Simulation summary

crystal & method & remark & result \\
\hline
InGaAs2 (100) (P-4m2) [zincblende (110)] on CdGeAs2 (110) (I-42d) & r2SCAN+rVV10 & - & interfacial work of separation 1.44 J/m2; d_min (film–substrate) 2.42 angstrom; interface dipole Δ 0.118 eV \\
ZnSiO3 (010) (C2/c) on RbO (011) (Immm) & r2SCAN+rVV10 & - & interfacial work of separation 0.603 J/m2; d_min (film–substrate) 1.93 angstrom; interface dipole Δ 2.20 eV \\
Nb (110) (Im-3m) on AlInN2 (010) (Pmc21) [wurtzite (10-10)], fit 4 & r2SCAN+rVV10 & this method failed a lab check: work of separation & interfacial work of separation 3.49 J/m2 \\
Ta-terminated Ta2N (10−11)/Pb (111) interface & r2SCAN+rVV10 & - & interfacial work of separation 2.63 J/m2; adhesion energy Wad (capped at twice the metal's surface energy) 0.93 J/m2; Young's contact angle 0 °; equilibrium interface separation deq 1.73 angstrom \\
Hf3Al3C5 (0001) (P63/mmc) on PtSb (10-10) (P63/mmc) & r2SCAN+rVV10 & - & interfacial work of separation 2.28 J/m2; d_min (film–substrate) 2.49 angstrom; contact potential difference Φ(Hf3Al3C5) − Φ(PtSb) -0.95 eV \\
Co2MnSi (111) (Fm-3m) on SrWO4 (112) (I41/a) & r2SCAN+rVV10 & this method failed a lab check: work of separation & interfacial work of separation 1.32 J/m2 \\
In6S7 (101) (P21/m) on PbTiO3 (100) (P4mm) & r2SCAN+rVV10 & - & interfacial work of separation 0.60 J/m2; d_min (film–substrate) 2.16 angstrom; interface dipole Δ 0.65 eV \\
P63/mmc Mg(0001) on P6/mmm ZrB2(10-11) & r2SCAN+rVV10 & - & interfacial work of separation 2.13 J/m2; d_min (film–substrate) 2.42 angstrom; contact potential difference Φ(Mg) − Φ(ZrB2) -0.294 eV \\
ZnAs (001) (Pbca) on SnO2 (101) (P42/mnm) & r2SCAN+rVV10 & - & interfacial work of separation 1.07 J/m2; d_min (film–substrate) 1.82 angstrom; interface dipole Δ -0.802 eV \\
TiO2 (100) (P42/mnm) on GdNbO4 (010) (C2/c) & r2SCAN+rVV10 & - & interfacial work of separation 0.708 J/m2; d_min (film–substrate) 1.93 angstrom; interface dipole Δ 0.617 eV \\
TmAu (110) (Pm-3m) on CaPtO3 (110) (Cmcm) & r2SCAN+rVV10 & this method failed a lab check: work of separation & interfacial work of separation 4.95 J/m2 \\
Sr-terminated SrHfO3 (010)/Pd (001) interface & r2SCAN+rVV10 & this method failed a lab check: a work of adhesion's change between two substrates & interfacial work of separation 1.23 J/m2; adhesion energy Wad (capped at twice the metal's surface energy) 1.23 J/m2; Young's contact angle 115 ° \\
La2BiO2 (103) (I4/mmm) on TiC (100) (Fm-3m) & r2SCAN+rVV10 & - & interfacial work of separation 1.21 J/m2; d_min (film–substrate) 2.05 angstrom; contact potential difference Φ(La2BiO2) − Φ(TiC) -1.04 eV \\
Immm CsO(010) on P63/mmc MoSe2(0001) & r2SCAN+rVV10 & - & interfacial work of separation 0.382 J/m2; d_min (film–substrate) 3.24 angstrom; interface dipole Δ -1.82 eV \\
P213 RuSi(100) on P42/mmc PtS(001) & r2SCAN+rVV10 & - & interfacial work of separation 2.31 J/m2; d_min (film–substrate) 2.32 angstrom; interface dipole Δ -0.80 eV \\
NiAs (10-11) (P63/mmc) on MnAs (10-10) (P63/mmc) & r2SCAN+rVV10 & - & interfacial work of separation 1.86 J/m2; d_min (film–substrate) 2.38 angstrom; contact potential difference Φ(NiAs) − Φ(MnAs) -0.283 eV \\